[r²SCAN] Ta4MoCr [P4/mmm]: unit cell volume = 98.82 Å³, number of atoms in the cell = 6
[GGA-PBEsol] ZrZnAl₂ [P4/mmm]: unit cell volume (Z = 1) = 65.82 Å³
[r²SCAN] Ti₉N [P6₃/mcm]: unit cell volume (Z = 2) = 319.0 Å³
[GGA-PBEsol] ordered Na₀.₆₂₅Li₀.₃₇₅F [I4/mmm]: unit cell volume (32 atoms) = 350.1 Å³
[r²SCAN] Zr₂W₃B₃ [Cmcm]: unit cell volume = 420.2 Å³, number of formula units Z = 4
[r2SCAN+SOC] TaW₂Mo₂ [R3̄m]: unit cell volume (hexagonal axes, Z = 3) = 242.4 Å³, volume per atom = 16.16 Å³
[optB88-vdW] thiospinel CuV₂S₄: unit cell volume (Z = 8) = 954.8 Å³
[PBE0] NiAs-type MgSe [P63/mmc]: unit cell volume = 81.53 Å³, number of formula units Z = 2, volume per atom = 20.38 Å³
[HSE] TiZn [P4/nmm]: unit cell volume = 62.60 Å³, number of formula units Z = 2, volume per atom = 15.65 Å³
[DFT-LDA] Mg₂Zn₂SiGeS₈ [C2/m]: unit cell volume = 521.1 Å³, number of atoms in the cell = 28
[GGA-PBEsol] CdGeAs₄P₂ [P6̄m2]: unit cell volume = 149.3 Å³, number of atoms in the cell = 8
[GGA-PBEsol] Co₆PtNi₂ [P3̄m1]: unit cell volume (9 atoms) = 100.3 Å³